DFT results

GGA-PBEsol run on NiAs-type SnCu (P63/mmc) finished: cell volume (4 atoms) = 73.17 Å³
rVV10 run on Al1 Sb1 Se4 (C2/m) finished: cell volume = 299.8 Å³, number of atoms in the cell = 12
GGA-PBEsol run on Ga2 La3 Ni4 (C2/m) finished: cell volume (18 atoms) = 340.3 Å³
r2SCAN+rVV10 run on Pt2 S6 V1 (C2/m) finished: cell volume = 330.4 Å³, number of formula units Z = 2
r2SCAN+U run on Ruddlesden-Popper Sr3Cr2O7 finished: cell volume = 294.0 Å³, number of formula units Z = 2
r²SCAN run on In1 Na1 S2 (R-3m) finished: cell volume (hexagonal axes, Z = 3) = 251.8 Å³
GGA-PBE run on Ni1 Ta3 (I-4) finished: cell volume = 532.2 Å³, number of formula units Z = 8
r2SCAN+D4 run on 1T-ZrSe2 (P-3m1) finished: cell volume (3 atoms) = 78.18 Å³
GGA-PBEsol run on Cd1 Ge1 O8 Zn5 (Immm) finished: cell volume = 324.0 Å³, number of formula units Z = 2
GGA-PBEsol run on La5 Nb2 O12 (C2/m) finished: cell volume (Z = 2) = 579.0 Å³
r2SCAN+U+rVV10 run on Cl4 Fr2 Mn1 (I4/mmm) finished: cell volume = 453.6 Å³, number of atoms in the cell = 14
HSE run on cesium hexabromotantalate(V) (C2/m) finished: cell volume (Z = 2) = 670.0 Å³